DFT results

MgZn2-type DyMg2 by PBE => density 4.51 g/cm³, energy above competing phases 6 meV/atom, states at Fermi level 1.15 per eV per atom